sillimanite (Al2SiO5), substitutional Mg impurity at the Al site, 4a site at (0, 0, 0)
functional: HSE
remark: further charges may be stable
transition level above valence band (0/-1): 1.08 eV
transition level below conduction band (0/-1): 5.99 eV

CaMg3SiN4 (I41/a), C on N's site, site 16f at 0.05 0.43 0.7
functional: HSE
transition level above valence band (+1/0): 0.82 eV
transition level below conduction band (+1/0): 2.88 eV
transition level above valence band (0/-1): 1.52 eV
transition level below conduction band (0/-1): 2.18 eV

IGZO (P2/m, #10), defect pair of a Ga-on-Zn antisite defect and a substitutional N impurity at the O site, alloy with ordered site occupancy
functional: HSE
remark: Ga_Zn–N_O(+4) may not be converged
transition level above valence band (+4/+1): 0.45 eV
transition level below conduction band (+4/+1): 2.54 eV

germanium-I, Sb–vacancy pair
functional: HSE
transition level above valence band (0/-1): 0.20 eV
transition level below conduction band (0/-1): 0.55 eV
transition level above valence band (-1/-2): 0.36 eV
transition level below conduction band (-1/-2): 0.39 eV
transition level above valence band (-2/-3): 0.55 eV
transition level below conduction band (-2/-3): 0.20 eV

AgZnPO4 (P21/c), N on O's site, site 4e at 0.48 0.54 0.72
functional: HSE
remark: further charges may be stable
transition level above valence band (0/-1): 2.00 eV
transition level below conduction band (0/-1): 1.60 eV

Rh2O3(II)-type aluminum oxide, interstitial Al
functional: r2SCAN with HSE06 band edges
remark: further charges may be stable
transition level above valence band (+3/+2): 4.77 eV
transition level below conduction band (+3/+2): 2.72 eV
transition level above valence band (+2/+1): 5.70 eV
transition level below conduction band (+2/+1): 1.79 eV
transition level above valence band (+1/0): 7.45 eV
transition level below conduction band (+1/0): 0.04 eV

CuBSeS (Cc, #9), substitutional Be impurity at the B site
functional: r2SCAN with HSE06 band edges
transition level above valence band (0/-1): 0.07 eV
transition level below conduction band (0/-1): 2.31 eV

BaY2Si2O7F2 (P-1, #2), O-on-F antisite defect, Wyck. 2i, x/a = 0.35, y/b = 0.48, z/c = 0.07
functional: HSE
transition level above valence band (0/-1): 1.94 eV
transition level below conduction band (0/-1): 4.99 eV

HfO2 (Pca21), W on Hf's site
functional: HSE
transition level above valence band (-1/-3): 5.17 eV
transition level below conduction band (-1/-3): 0.91 eV

Cu2ZnSiS4 (Pc), S vacancy, site 2a at 0.62 0.14 0.99
functional: HSE
transition level above valence band (+2/0): 0.33 eV
transition level below conduction band (+2/0): 2.72 eV
transition level above valence band (0/-1): 2.18 eV
transition level below conduction band (0/-1): 0.88 eV
transition level above valence band (-1/-2): 2.34 eV
transition level below conduction band (-1/-2): 0.71 eV

Sc11Nb3O24 (P1, #1), substitutional W impurity at the Nb site, 1a site at (0.61, 0.08, 0.78)
functional: r2SCAN with HSE06 band edges
remark: further charges may be stable
transition level above valence band (+1/0): 3.79 eV

Li7NbO6 (R3, #146), Nb-on-Li antisite defect, 3a site at (0, 0, 0)
functional: HSE
remark: The perfect crystal gains by a distortion that a defect or a carrier set off in another calculation, so it is probably unstable at 0 K, and these numbers are for the undistorted form
transition level above valence band (+4/+3): 2.37 eV
transition level below conduction band (+4/+3): 2.99 eV
transition level above valence band (+3/+2): 3.20 eV
transition level below conduction band (+3/+2): 2.17 eV
transition level above valence band (+2/+1): 3.52 eV
transition level below conduction band (+2/+1): 1.84 eV